Formula & Space group & Method & Result & observed \\
\hline
C6PF15 & R-3, No. 148 & r2SCAN+rVV10 & energy above hull 361 meV/atom; cohesive energy 4.44 eV/atom; density 2.44 g/cm³ & - \\
KMgPuBr6 & P-31c & r2SCAN+U & energy above hull 21 meV/atom; density 4.07 g/cm³ & - \\
C12H8FeN10 & C2/m, No. 12 & r2SCAN+rVV10 & energy above hull 322 meV/atom; cohesive energy 5.13 eV/atom; density 1.68 g/cm³ & - \\
Mg5VCl12 & C2/m & r2SCAN+U+rVV10 & energy above hull 0.0 meV/atom; density 2.50 g/cm³ & - \\
Cs4Au6S5 & P31m, No. 157 & r2SCAN+rVV10 & energy above hull 0.0 meV/atom; cohesive energy 3.50 eV/atom; density 6.59 g/cm³; formation energy with spin-orbit coupling -0.729 eV/atom & - \\
sodalite-type Sr4Al6O12(SO4) & I-43m, No. 217 & DFT (r2SCAN) & energy above hull 9 meV/atom; cohesive energy 5.97 eV/atom; density 3.11 g/cm³ & - \\
Rb2LiYBr6 elpasolite & Fm-3m & r2SCAN+rVV10 & energy above hull 11 meV/atom; cohesive energy 3.69 eV/atom; density 3.87 g/cm³ & Rb2LiYBr6 (phase not stated): density 3.8 g/cm³ (Ce-doped) \\
Mn2O(PO4) & Pnma, No. 62 & r2SCAN+U & energy above hull 4 meV/atom; density 3.82 g/cm³ & - \\
C4H20I8N2O4Sb2 & P2_1/c, No. 14 & r2SCAN+rVV10 & energy above hull 46 meV/atom; cohesive energy 3.42 eV/atom; density 3.64 g/cm³; formation energy with spin-orbit coupling -0.525 eV/atom & - \\
MgZn3(CO3)4 & R-3, No. 148 & DFT (r2SCAN) & energy above hull 0.0 meV/atom; cohesive energy 5.27 eV/atom; density 4.10 g/cm³ & - \\
Cs2CuPdO4 & Amm2, No. 38 & DFT (r2SCAN) & energy above hull 51 meV/atom; cohesive energy 3.61 eV/atom; density 4.49 g/cm³ & - \\
YAlSe3 & Pm, No. 6 & r2SCAN+rVV10 & energy above hull 65 meV/atom; cohesive energy 4.77 eV/atom; density 4.18 g/cm³ & - \\